With PBEsol, we obtain for CaSe₃ (space group Pc) a mean distance from the Ca site to its 7 nearest neighbours of 3.048 Å.